{"compound": "Zr0.56Ti0.23Al0.21O1.895 glass", "method": "r2SCAN+rVV10", "remark": "a learned potential made the glass", "material density [g cm⁻³]": 4.72}
{"compound": "In0.65Ga0.35Ox glass", "method": "r2SCAN+rVV10", "remark": "a learned potential made the glass", "material density [g cm⁻³]": 6.40}
{"compound": "In0.62Mg0.16Zn0.14Sn0.08Ox glass", "method": "r2SCAN+rVV10", "remark": "a learned potential made the glass", "material density [g cm⁻³]": 6.272, "Young's modulus [GPa]": 107.706, "mean cationic coordination number ⟨CN⟩": 5.331, "mean nearest-neighbour bond distance [Å]": 2.117, "formation energy per atom [eV per atom]": -1.896}
{"compound": "monoclinic TiBaCs2S5", "space_group": "P2_1, monoclinic", "method": "rev-vdW-DF2", "D_calc [g cm⁻³]": 3.97, "E_compound − E_competing phases [meV atom⁻¹]": 21}
{"compound": "Si0.59Al0.36P0.05O1.845 glass", "method": "r2SCAN+rVV10", "remark": "a learned potential made the glass", "material density [g cm⁻³]": 2.430, "Young's modulus [GPa]": 75.054, "mean cationic coordination number ⟨CN⟩": 4.058, "mean nearest-neighbour bond distance [Å]": 1.673, "formation energy per atom [eV per atom]": -2.973}
{"compound": "orthorhombic Al5IrNiCo2Ru", "space_group": "Amm2, orthorhombic", "method": "DFT-r2SCAN", "D_calc [g cm⁻³]": 8.153, "mean nearest-neighbour distance [Å]": 2.478, "a [Å]": 2.952, "lattice constant b [Å]": 4.087, "unit-cell edge length c [Å]": 20.42, "average distance from the Ir site to its 14 nearest neighbors [Å]": 2.702}
{"compound": "monoclinic Fe3CaSi4O12", "space_group": "C2, monoclinic", "method": "r2SCAN+U", "D_calc [g cm⁻³]": 3.80, "E_compound − E_competing phases [meV atom⁻¹]": 7}
{"compound": "monoclinic Sr2SiS4", "space_group": "P2_1, monoclinic", "experiment": "Sr2SiS4 (monoclinic, P21/m): density 3.23 g/cm³ (X-ray density)", "method": "DFT-r2SCAN", "D_calc [g cm⁻³]": 3.18, "cohesive energy [eV per atom]": 4.69}